{"formula": "LaAuPb", "sg": "P6_3/mmc", "xc": "HSE", "calculated E_gap with SO coupling [eV]": 0.00}
{"formula": "MoS2/PtS2 heterobilayer", "xc": "HSE06 with r2SCAN's spin-orbit shift", "calculated band gap of the bottom layer [eV]": 2.62, "calculated band gap of the top layer [eV]": 2.07}